formula & symmetry & case & functional & net magnetization [μB per atom] & observed \\
\hline
Br8PuRb2Sr & P-1 & - & r²SCAN+U & 0.33 & - \\
BiF5Ni & C2/c & spins parallel & BEEF-vdW & 0.29 & - \\
CaMgFe4O6 & C2/m & - & LDA & 1.33 & - \\
Ba7Ca2Mn5O20 & R-3m & - & r²SCAN+U & 0.00 & - \\
FNSn2Sr6 & Fm-3m & - & r²SCAN & 0.00 & - \\
Br3CeRb & Pnma & - & r²SCAN+U & 0.40 & - \\
MnCo2Sn & Fm-3m & -1.5% biaxial strain in the (001) plane & r²SCAN & 1.29 & unstrained MnCo2Sn (Fm-3m): saturation moment per atom = 1.27 μB \\
ilmenite-type MnO3Sn & - & - & r²SCAN+U & 0.00 & - \\
Ba2MgO8P2 & P2_1/c & - & r²SCAN & 0.00 & - \\
B7CLu2Mn2 & Pmc2_1 & - & r²SCAN & 0.00 & - \\
As2GeS5 & P2_1/c & - & r²SCAN+rVV10 & 0.00 & - \\
NpBr3 & P63/m & +2.4% biaxial strain in the (0001) plane, other dimensions held & HSE & 1.00 & - \\